r²SCAN+rVV10 predicts that CsZnSbSe3 (P21/m) has a nearest neighbours (Zn–Se) of 2.46 Å, a nearest neighbours (Sb–Se) of 2.62 Å and a nearest neighbours (Cs–Se) of 3.61 Å.
DFT (r2SCAN) predicts that SrMgPt (P-62m) has a nearest neighbours (Mg–Pt) of 2.83 Å and a nearest neighbours (Sr–Pt) of 3.14 Å.